| formula | space group | theory | remark | result |
|---|---|---|---|---|
| cubic MnCoNiGe | F-43m | GGA-PBE | - | volume of the unit cell (16 atoms) 193.8 Å³; volume per atom 12.11 Å³ |
| cubic CdPb3Se4 | Pm-3m | GGA-PBEsol | - | unit cell volume 215.8 Å³; number of atoms in the cell 8; volume per atom 26.98 Å³ |
| cubic Nb2TiMo | F-43m | LDA | - | unit cell volume (16 atoms) 256.9 Å³ |
| tetragonal PdTa2O6 | P42/mnm | r²SCAN | - | volume of the conventional unit cell (Z = 2) 216.0 Å³; volume per atom 12.00 Å³ |
| NaWO3 | Pm-3m | r2SCAN+D3(BJ) | - | volume of the unit cell 57.92 Å³; number of formula units Z 1 |
| Ga2Al2PSb2As | Pmm2 | HSE | - | conventional cell volume 201.4 Å³; number of formula units Z 1; volume per atom 25.17 Å³ |
| antifluorite Cu2Te | - | PBEsol+D3(BJ) | - | volume of the conventional unit cell (12 atoms) 211.7 Å³ |
| L12 Ni3Fe | Pm-3m | EAM (force field) | - | volume of the conventional unit cell (Z = 1) 44.40 Å³ |
| Pd2Ga | Pnma | GGA-PBEsol | - | cell volume V (Z = 4) 172.0 Å³ |
| cubic Pr2NiTiO6 | Fm-3m | PET-OMat-S (machine-learned potential) | - | unit-cell volume (Z = 4) 479.1 Å³ |
| Cs2K2OAt2 | I4/mmm | LDA | - | conventional cell volume (Z = 2) 534.3 Å³ |
| rhombohedral Fe3NiPbSb12 | R-3 | r²SCAN | - | volume of the conventional unit cell (hexagonal axes) 1186 Å³; number of formula units Z 3 |
| trigonal SrMn2As2 | P-3m1 | r²SCAN | - | cell volume (5 atoms) 116.2 Å³ |
| cubic TaPtTl | F-43m | MS2 | - | volume of the unit cell (12 atoms) 241.5 Å³; volume per atom 20.12 Å³ |
| rhombohedral ScInN2 | R3m | GGA-PBEsol | - | unit cell volume (hexagonal axes) 177.0 Å³; number of formula units Z 3; volume per atom 14.75 Å³ |
| hexagonal ScAuAl | P-62m | HSE | - | unit cell volume 165.5 Å³; number of atoms in the cell 9 |
| VCr7 | Pm-3 | HISS | - | conventional cell volume 90.87 Å³; number of atoms in the cell 8 |
| hexagonal RhCo7 | P-6m2 | PET-OMat-S (machine-learned potential) | - | volume of the conventional unit cell 90.71 Å³; number of atoms in the cell 8; volume per atom 11.34 Å³ |
| tetragonal CoCu8 | I4/mmm | r²SCAN | - | volume of the unit cell (18 atoms) 206.6 Å³ |
| rhombohedral CdGa4Sb4S | R3m | HSE06+D3 | - | cell volume V (hexagonal axes, 30 atoms) 812.7 Å³ |
| SrMgZn2 | Pnma | r²SCAN | - | cell volume 396.3 Å³; number of formula units Z 4; volume per atom 24.77 Å³ |
| monoclinic W(NH3)O3 | Cm | r²SCAN | - | unit cell volume (16 atoms) 160.6 Å³ |
| monoclinic WNb2SnS8 | C2/m | GGA-PBEsol | - | volume of the conventional unit cell 501.5 Å³; number of formula units Z 2; volume per atom 20.90 Å³ |
| hexagonal Sc2WOs3 | P63/mmc | r²SCAN | - | volume of the unit cell 203.5 Å³; number of atoms in the cell 12; volume per atom 16.96 Å³ |
| zinc-blende CdSe | - | GGA-PBEsol | - | unit cell volume 225.9 Å³; number of atoms in the cell 8; volume per atom 28.24 Å³ |
| trigonal Sc4Sb2GeP | P-3m1 | HISS | - | volume of the unit cell (8 atoms) 179.9 Å³ |
| TaAg3 | I4/mmm | GGA-PBE | - | unit cell volume 140.0 Å³; number of formula units Z 2 |
| tetragonal BaMgPb | P4/nmm | GGA-PBE | - | unit cell volume (Z = 2) 208.7 Å³ |
| tetragonal Ta5WCo4 | P4/mmm | HSE | doubtful: a missing or small moment may come from starting with too little spin, or none | unit cell volume (Z = 1) 145.0 Å³ |
| monoclinic Sc4CSeS2 | P2/m | PET-MAD-S 1.6 (machine-learned potential) | - | volume of the unit cell (Z = 1) 138.2 Å³ |
| CuAu-type NaBi | - | GGA-PBEsol | - | cell volume V (Z = 1) 55.59 Å³ |
| monoclinic BaYGe2 | P21/c | r²SCAN | - | unit cell volume 2269 Å³; number of atoms in the cell 80; volume per atom 28.36 Å³ |